Crystal	Symmetry	System	Functional	Remark	Surface ionization energy [eV]
OPrSbZn	P4/nmm, #129	(001)-oriented surface, half a plane of Zn termination above Sb, from the bulk band edges	HSE06	4f levels left out	4.73